[PBE+D3(BJ)] ordered InSe0.5S0.5 (space group #8): average interlayer distance d = 8.198 Å